First-principles data

Compound; Space group; Method; ωp [eV]; rms band velocity at the Fermi level [×10⁵ m/s]; ρλ [×10⁻¹⁶ Ω m²]; Lowest plasma frequency ωp [eV]; max. plasma freq. [eV]; ρλ product along the best axis [×10⁻¹⁶ Ω m²]
Zn4Pd8Sr; I4/mmm; r²SCAN; 4.34; 5.78; 16.3; 4.27; 4.47; 14.7
Sr2Pd2Sn; C2/c; r²SCAN; 2.75; 3.35; 23.9; 2.27; 3.52; 16.6